{"compound": "a-Ca10Mg10Si20O60 (at.%)", "system": "Cu_Mg, site average", "method": "HSE06", "remark": "this method failed its lab check; a learned potential made the glass; HSE06 spreads holes too much in silica", "effective correlation energy U (charge 0) [eV]": 2.98}
{"compound": "a-Te33.33O66.67 (at.%)", "system": "Cu_i, site average", "method": "HSE06", "remark": "this method failed its lab check; a learned potential made the glass", "effective correlation energy U (charge +1) [eV]": 1.25, "effective correlation energy U (charge 0) [eV]": -0.91}
{"compound": "amorphous MgAl2O4", "system": "Sb on Al's site, mean over sites", "method": "HSE06", "remark": "this method failed its lab check; a learned potential made the glass", "effective correlation energy U (charge +1) [eV]": -0.82, "effective correlation energy U (charge 0) [eV]": 3.00}
{"compound": "a-Ta28.57O71.43 (at.%)", "system": "Cr_Ta, site average", "method": "HSE06", "remark": "this method failed its lab check; a learned potential made the glass", "effective correlation energy U (charge 0) [eV]": 0.45, "effective correlation energy U (charge -1) [eV]": 0.37, "effective correlation energy U (charge -2) [eV]": 1.66}
{"compound": "a-La40O60 (at.%)", "system": "La-site vanadium, site average", "method": "HSE06", "remark": "this method failed its lab check; a learned potential made the glass", "effective correlation energy U (charge +1) [eV]": 0.72, "effective correlation energy U (charge 0) [eV]": 0.82}
{"compound": "a-Ge33.33O66.67 (at.%)", "system": "S_O, site average", "method": "HSE06", "remark": "this method failed its lab check; a learned potential made the glass", "effective correlation energy U (charge +1) [eV]": -1.00, "effective correlation energy U (charge 0) [eV]": 4.72}
{"compound": "amorphous SiO2", "system": "Mn on Si's site, mean over sites", "method": "HSE06", "remark": "this method failed its lab check; a learned potential made the glass; HSE06 spreads holes too much in silica", "effective correlation energy U (charge 0) [eV]": 2.13, "effective correlation energy U (charge -1) [eV]": 2.60}
{"compound": "a-Ti33.33O66.67 (at.%)", "system": "Mn_Ti, site average", "method": "HSE06", "remark": "this method failed its lab check; a learned potential made the glass; only 1 of 6 sites gave a value", "effective correlation energy U (charge 0) [eV]": -0.20}
{"compound": "a-Sc40O60 (at.%)", "system": "Cu_i, site average", "method": "HSE06", "remark": "this method failed its lab check; a learned potential made the glass", "effective correlation energy U (charge +2) [eV]": 1.54, "effective correlation energy U (charge +1) [eV]": 2.22, "effective correlation energy U (charge 0) [eV]": -0.55}
{"compound": "InGaZnO4 glass", "system": "P_{O} defect, average over sites", "method": "HSE06", "remark": "this method failed its lab check; a learned potential made the glass", "effective correlation energy U (charge 0) [eV]": -1.37}
{"compound": "amorphous ZrSiO4", "system": "Sb on Si's site, mean over sites", "method": "HSE06", "remark": "this method failed its lab check; a learned potential made the glass", "effective correlation energy U (charge 0) [eV]": -1.07}